Calculated properties

According to PBEsol, tetragonal NaCuO in No. 139 has a unit cell volume of 359.1 Å³ and a number of atoms in the cell of 24.
At the r²SCAN+rVV10 level, monoclinic C6H12N2O6P2Zn2 in No. 14 shows a unit cell volume of 537.6 Å³, a number of formula units Z of 2 and a volume per atom of 8.960 Å³.
According to MACE-MPA-0 (machine-learned potential), monoclinic ordered Sn0.5Si0.5O2 in No. 3 has a unit cell volume of 285.5 Å³ and a number of atoms in the cell of 18.
At the PBEsol level, monoclinic SnGeSi in No. 12 shows a unit cell volume (12 atoms) of 304.4 Å³ and a volume per atom of 25.37 Å³.
According to PBE, FeCo4 in Immm has a unit cell volume (Z = 2) of 111.6 Å³.
At the r2SCAN level, Ru6CuRhAl16 in C2/m shows a unit cell volume (Z = 2) of 660.8 Å³ and a volume per atom of 13.77 Å³.
According to r2SCAN, Ba3SrMg4F16 in Cm has a unit cell volume of 681.6 Å³ and a number of atoms in the cell of 48.
At the HSE06 level, rhombohedral Cs3Ge3As in No. 160 shows a unit cell volume (hexagonal axes, Z = 3) of 895.4 Å³.
At the MEAM (force field) level, rhombohedral Fe6Co in No. 166 shows a unit cell volume (hexagonal axes) of 245.0 Å³, a number of formula units Z of 3 and a volume per atom of 11.67 Å³.
At the SevenNet-l3i5 (machine-learned potential) level, monoclinic molybdenum tetraphosphide (MoP4) in No. 15 shows a unit cell volume (20 atoms) of 328.1 Å³ and a volume per atom of 16.41 Å³.
According to rigid-ion Morse (force field), SrCaTi2O6 in I-42m has a unit cell volume (20 atoms) of 234.1 Å³ and a volume per atom of 11.70 Å³.
At the r²SCAN+rVV10 level, monoclinic Ba2SiSe4 in No. 14 shows a unit cell volume (28 atoms) of 844.5 Å³ and a volume per atom of 30.16 Å³.
According to r2SCAN, cubic HfNi4Ga3 in No. 229 has a unit cell volume (16 atoms) of 208.0 Å³.
At the r2SCAN level, Li3MnPtO6 in C2 shows a unit cell volume of 212.1 Å³ and a number of atoms in the cell of 22.
According to r2SCAN, cubic tellurium (Te) in No. 221 has a unit cell volume of 32.36 Å³, a number of atoms in the cell of 1 and a volume per atom of 32.36 Å³.
According to r2SCAN, wurtzite cadmium selenide in No. 186 has a unit cell volume of 115.7 Å³ and a number of formula units Z of 2.
At the HSE06 level, tetragonal strontium copper tellurate (Sr2CuTeO6) in No. 139 shows a unit cell volume of 251.0 Å³, a number of formula units Z of 2 and a volume per atom of 12.55 Å³.
At the LDA level, hexagonal hafnium (Hf) in No. 191 shows a unit cell volume of 62.02 Å³, a number of atoms in the cell of 3 and a volume per atom of 20.67 Å³.
At the PBEsol level, Ta5VC6 in C2/m shows a unit cell volume (Z = 2) of 255.9 Å³.
According to LAK, monoclinic calcium metavanadate (CaV2O6) in No. 12 has a unit cell volume of 253.4 Å³ and a number of formula units Z of 2.
According to PBE, triclinic Ta2NbWSe8 in No. 2 has a unit cell volume (Z = 1) of 263.8 Å³.
According to PET-OMAD-S+D3(BJ) (machine-learned potential), monoclinic silicon disulfide (SiS2) in No. 14 has a unit cell volume of 250.6 Å³ and a number of formula units Z of 4.
According to PET-MAD-S 1.6 (machine-learned potential), trigonal In4P3As in No. 156 has a unit cell volume of 211.1 Å³ and a number of formula units Z of 1.
According to MACE-MPA-0+D3(BJ) (machine-learned potential), GeH3BCl5NSi in P21/m has a unit cell volume (Z = 2) of 467.5 Å³ and a volume per atom of 19.48 Å³.